Simulation summary

- CoGa4LaNi2 [R-3m, rhombohedral]: DFT-r2SCAN slope of ln(magnetic moment) vs. ln(volume) 1.63, hydrostatic bulk modulus 107 GPa
- Fe2Hf3In [P4/mmm, tetragonal]: DFT-r2SCAN slope of ln(magnetic moment) vs. ln(volume) 2.13, hydrostatic bulk modulus 120 GPa
- Nb2Ni3Ge [P63/mmc]: DFT-r2SCAN slope of ln(magnetic moment) vs. ln(volume) 0.95, hydrostatic bulk modulus 213 GPa
- AsBa3S [P21/m, monoclinic]: r2SCAN+rVV10 slope of ln(magnetic moment) vs. ln(volume) 0.40, hydrostatic bulk modulus 30.5 GPa
- BaCo4P4Y [P4/mmm, tetragonal]: DFT-r2SCAN slope of ln(magnetic moment) vs. ln(volume) 1.80, hydrostatic bulk modulus 104 GPa
- In2SiTi6 [P-62m, hexagonal]: DFT-r2SCAN slope of ln(magnetic moment) vs. ln(volume) 1.85, hydrostatic bulk modulus 104 GPa
- GeMn2 [I4/mmm, tetragonal]: DFT-r2SCAN slope of ln(magnetic moment) vs. ln(volume) 0.89, hydrostatic bulk modulus 84.0 GPa
- Fe2Ni7 [P-31m, trigonal]: DFT-r2SCAN slope of ln(magnetic moment) vs. ln(volume) 0.56, hydrostatic bulk modulus 206 GPa
- MnRu3Al4 [I4/mmm]: DFT-r2SCAN slope of ln(magnetic moment) vs. ln(volume) 0.72, hydrostatic bulk modulus 185 GPa
- CaIr2O6 [Pnma, orthorhombic]: DFT-r2SCAN slope of ln(magnetic moment) vs. ln(volume) 1.08, hydrostatic bulk modulus 157 GPa
- TiNb2Sn [P42/mmc]: DFT-r2SCAN slope of ln(magnetic moment) vs. ln(volume) 2.12, hydrostatic bulk modulus 149 GPa
- GdPd3 [Pm-3m, cubic]: DFT-r2SCAN slope of ln(magnetic moment) vs. ln(volume) 0.03, hydrostatic bulk modulus 135 GPa